| compound | space group | theory | result |
|---|---|---|---|
| (NH4)2TcCl6 | No. 225 | r2SCAN+rVV10 shifted to the HSE06 gap | static refractive index n(0) 1.91; high-frequency dielectric constant 3.66; 589 nm refractive index 1.98; constringence 16; optical absorption edge at 1 μm⁻¹ (direct transitions only) 3.46 eV; calculated E_onset − Eg 0.40 eV |
| K3Sr2TcO6 | No. 12 | r2SCAN shifted to the HSE06 gap | static refractive index n(0) 1.99; high-frequency dielectric constant 3.96; birefringence in the long-wavelength limit 0.236; birefringence Δn at 589 nm 1.609; optical absorption edge at 1 μm⁻¹ (direct transitions only) 1.79 eV |
| LiTlCl4 | No. 12 | r2SCAN+rVV10 shifted to the HSE06 gap | static refractive index n(0) 1.93; high-frequency dielectric constant 3.73; 589 nm refractive index 2.00; birefringence in the long-wavelength limit 0.130; birefringence Δn at 589 nm 0.147; constringence 18 |
| Sr2MgRhO6 | I4/m | r2SCAN shifted to the HSE06 gap | static refractive index n(0) 2.96; high-frequency dielectric constant 8.76; 589 nm refractive index 2.16; birefringence in the long-wavelength limit 0.053; birefringence Δn at 589 nm 0.592; optical absorption edge at 1 μm⁻¹ (direct transitions only) 1.34 eV |
| CaTi2O5 | C2 | r2SCAN shifted to the HSE06 gap | static refractive index n(0) 2.14; high-frequency dielectric constant 4.57; 589 nm refractive index 2.21; birefringence in the long-wavelength limit 0.072; birefringence Δn at 589 nm 0.090; constringence 24 |
| NaEuBO3 | No. 12 | r2SCAN shifted to the HSE06 gap | static refractive index n(0) 1.78; high-frequency dielectric constant 3.18; 589 nm refractive index 1.85; birefringence in the long-wavelength limit 0.056; birefringence Δn at 589 nm 0.105; optical absorption edge at 1 μm⁻¹ (direct transitions only) 2.49 eV |
| orthorhombic perovskite CeLuO3 | - | r2SCAN+U shifted to the HSE06 gap | static refractive index n(0) 1.96; high-frequency dielectric constant 3.83; 589 nm refractive index 1.99; birefringence in the long-wavelength limit 0.040; birefringence Δn at 589 nm 0.042; constringence 51 |
| NaPdH2F8 | P-1 | r2SCAN+rVV10 shifted to the HSE06 gap | static refractive index n(0) 2.07; high-frequency dielectric constant 4.29; birefringence in the long-wavelength limit 0.667; birefringence Δn at 589 nm 1.425; optical absorption edge at 1 μm⁻¹ (direct transitions only) 1.73 eV; calculated E_onset − Eg 0.11 eV |
| LiGa(PO4)F | P-1 | r2SCAN shifted to the HSE06 gap | static refractive index n(0) 1.61; high-frequency dielectric constant 2.59; 589 nm refractive index 1.62; birefringence in the long-wavelength limit 0.026; birefringence Δn at 589 nm 0.027; constringence 83 |
| Rb2LiVF6 | No. 225 | r2SCAN+U shifted to the HSE06 gap | static refractive index n(0) 1.50; high-frequency dielectric constant 2.26; 589 nm refractive index 1.51; constringence 81; optical absorption edge at 1 μm⁻¹ (direct transitions only) 3.73 eV; calculated E_onset − Eg 0.14 eV |
| lanthanum(III) molybdate | No. 15 | r2SCAN shifted to the HSE06 gap | static refractive index n(0) 2.04; high-frequency dielectric constant 4.17; 589 nm refractive index 2.10; birefringence in the long-wavelength limit 0.047; birefringence Δn at 589 nm 0.051; constringence 28 |
| CsCo2PdBr8 | R-3 | r2SCAN+U+rVV10 shifted to the HSE06 gap | static refractive index n(0) 2.34; high-frequency dielectric constant 5.49; 589 nm refractive index 2.44; birefringence in the long-wavelength limit 0.147; birefringence Δn at 589 nm 0.401; optical absorption edge at 1 μm⁻¹ (direct transitions only) 1.18 eV |
| Sr4BiSbO | No. 107 | r2SCAN shifted to the HSE06 gap with spin–orbit coupling | static refractive index n(0) 2.79; high-frequency dielectric constant 7.77; 589 nm refractive index 3.32; birefringence in the long-wavelength limit 0.089; birefringence Δn at 589 nm 0.120; optical absorption edge at 1 μm⁻¹ (direct transitions only) 1.33 eV |
| lead tetrachloride | No. 15 | r2SCAN+rVV10 shifted to the HSE06 gap | static refractive index n(0) 1.97; high-frequency dielectric constant 3.86; 589 nm refractive index 2.08; birefringence in the long-wavelength limit 0.013; birefringence Δn at 589 nm 0.015; constringence 8.6 |
| WOTe7Cl5 | Pcca | r2SCAN+rVV10 shifted to the HSE06 gap | static refractive index n(0) 3.03; high-frequency dielectric constant 9.18; 589 nm refractive index 3.51; birefringence in the long-wavelength limit 0.236; birefringence Δn at 589 nm 0.528; optical absorption edge at 1 μm⁻¹ (direct transitions only) 1.60 eV |
| Rb2CaP2O6 | No. 166 | r2SCAN shifted to the HSE06 gap | static refractive index n(0) 1.65; high-frequency dielectric constant 2.72; 589 nm refractive index 1.67; birefringence in the long-wavelength limit 0.014; birefringence Δn at 589 nm 0.013; constringence 63 |
| BiSc2NpO8 | No. 65 | r2SCAN shifted to the HSE06 gap | static refractive index n(0) 3.48; high-frequency dielectric constant 12.1; 589 nm refractive index 1.54; birefringence in the long-wavelength limit 2.889; birefringence Δn at 589 nm 2.864; optical absorption edge at 1 μm⁻¹ (direct transitions only) 1.12 eV |
| RaCa2As2 | P-3m1 | r2SCAN+rVV10 shifted to the HSE06 gap | static refractive index n(0) 2.54; high-frequency dielectric constant 6.45; 589 nm refractive index 2.97; birefringence in the long-wavelength limit 0.056; birefringence Δn at 589 nm 0.035; optical absorption edge at 1 μm⁻¹ (direct transitions only) 2.19 eV |
| C21H14N2O3 | No. 4 | r2SCAN+rVV10 shifted to the HSE06 gap | static refractive index n(0) 1.86; high-frequency dielectric constant 3.45; 589 nm refractive index 1.94; birefringence in the long-wavelength limit 0.249; birefringence Δn at 589 nm 0.292; constringence 12 |
| K2YAcTe4 | No. 10 | r2SCAN+rVV10 shifted to the HSE06 gap | static refractive index n(0) 2.41; high-frequency dielectric constant 5.82; 589 nm refractive index 2.67; birefringence in the long-wavelength limit 0.145; birefringence Δn at 589 nm 0.247; optical absorption edge at 1 μm⁻¹ (direct transitions only) 2.73 eV |
| NH4H2PO3 | No. 14 | r2SCAN+rVV10 shifted to the HSE06 gap | static refractive index n(0) 1.55; high-frequency dielectric constant 2.40; 589 nm refractive index 1.56; birefringence in the long-wavelength limit 0.044; birefringence Δn at 589 nm 0.045; constringence 74 |
| C13H13N3OS | No. 4 | r2SCAN+rVV10 shifted to the HSE06 gap | static refractive index n(0) 1.98; high-frequency dielectric constant 3.90; 589 nm refractive index 2.14; birefringence in the long-wavelength limit 0.565; birefringence Δn at 589 nm 0.749; constringence 5.8 |
| C26H32N2 | No. 2 | r2SCAN+rVV10 shifted to the HSE06 gap | static refractive index n(0) 1.82; high-frequency dielectric constant 3.30; 589 nm refractive index 1.92; birefringence in the long-wavelength limit 0.406; birefringence Δn at 589 nm 0.513; optical absorption edge at 1 μm⁻¹ (direct transitions only) 2.69 eV |
| Mg4Se3S | Pm-3m | r2SCAN shifted to the HSE06 gap | static refractive index n(0) 2.37; high-frequency dielectric constant 5.62; 589 nm refractive index 2.47; constringence 19; optical absorption edge at 1 μm⁻¹ (direct transitions only) 3.93 eV; calculated E_onset − Eg 1.13 eV |
| RbPrW2O8 | C2/c | r2SCAN shifted to the HSE06 gap | static refractive index n(0) 2.03; high-frequency dielectric constant 4.14; 589 nm refractive index 2.08; birefringence in the long-wavelength limit 0.041; birefringence Δn at 589 nm 0.044; constringence 32 |
| Cs2KIF8 | No. 119 | r2SCAN shifted to the HSE06 gap with spin–orbit coupling | static refractive index n(0) 1.62; high-frequency dielectric constant 2.64; 589 nm refractive index 1.66; birefringence in the long-wavelength limit 0.001; birefringence Δn at 589 nm 0.001; constringence 27 |
| Rb2W2O3(O2)4·3H2O | No. 2 | r2SCAN shifted to the HSE06 gap | static refractive index n(0) 1.73; high-frequency dielectric constant 2.98; 589 nm refractive index 1.75; birefringence in the long-wavelength limit 0.053; birefringence Δn at 589 nm 0.057; constringence 40 |
| C24H20N4 | No. 121 | r2SCAN+rVV10 shifted to the HSE06 gap | static refractive index n(0) 1.82; high-frequency dielectric constant 3.33; 589 nm refractive index 1.88; birefringence in the long-wavelength limit 0.351; birefringence Δn at 589 nm 0.408; constringence 19 |
| Sm3CuGeS7 | P63 | r2SCAN shifted to the HSE06 gap | static refractive index n(0) 2.60; high-frequency dielectric constant 6.76; 589 nm refractive index 2.77; birefringence in the long-wavelength limit 0.072; birefringence Δn at 589 nm 0.099; constringence 12 |
| PbCu2(SeO3)3 | No. 2 | r2SCAN shifted to the HSE06 gap | static refractive index n(0) 1.97; high-frequency dielectric constant 3.89; 589 nm refractive index 2.03; birefringence in the long-wavelength limit 0.104; birefringence Δn at 589 nm 0.116; constringence 23 |
| Hg3GeSe2F6 | No. 164 | r2SCAN+rVV10 shifted to the HSE06 gap | static refractive index n(0) 2.11; high-frequency dielectric constant 4.43; 589 nm refractive index 2.20; birefringence in the long-wavelength limit 0.153; birefringence Δn at 589 nm 0.177; constringence 16 |
| Gd3AlCrS7 | No. 1 | r2SCAN shifted to the HSE06 gap | static refractive index n(0) 2.53; high-frequency dielectric constant 6.38; 589 nm refractive index 2.76; birefringence in the long-wavelength limit 0.103; birefringence Δn at 589 nm 0.388; optical absorption edge at 1 μm⁻¹ (direct transitions only) 1.95 eV |